r2SCAN run on CrBa₃N₃ in Cmcm finished: E_form = -0.8 eV per atom